DFT (r2SCAN) gives Cu7AuAl16 (Fm-3m) an electrical resistivity due to phonon scattering at 300 K in the direction of highest conductivity, calculated with r²SCAN of 6.12 uOhm cm, a r2SCAN electrical resistivity anisotropy ratio (max/min) of 1.00, a phonon-limited resistivity at 77 K from the Ziman formula (r2SCAN) of 0.60 uOhm cm, a phonon-limited temperature coefficient of resistivity α (r2SCAN, 300 K) of 0.400 % per K, an electron mean free time in the Drude model at 300 K of 15.9 fs and a Drude plasma frequency calculated with r2SCAN of 7.09 eV.